First-principles data

[DFT (r2SCAN)] Os3As4Te2 (#14): net moment = 0.00 μB/atom
[DFT-PBE] ZnRhF7 (#74): theoretical least direct gap = 0.28 eV
[r2SCAN+rVV10] LaSiBr (#164): net moment = 0.00 μB/atom
[GW (G₀W₀@LDA)] cubic gallium arsenide: theoretical smallest direct gap = 0.992 eV; vs experiment: band gap 1.43 eV (sphalerite, at Γ)
[DFT (r2SCAN)] Ti3CdN (#221): energy of formation = -0.90 eV/atom
[r2SCAN+U] Rb2Sr2Co2O7 (#162): density = 4.43 g/cm³, energy above competing phases = 53 meV/atom
[rev-vdW-DF2] PbTeI6 (#148): density = 5.47 g/cm³, energy above competing phases = 46 meV/atom
[hybrid DFT (HSE06)] RbF (R3m): theoretical least direct gap = 7.76 eV; vs experiment: RbF (rock salt, Fm-3m): band gap 10.3 eV (mostly low-temperature values)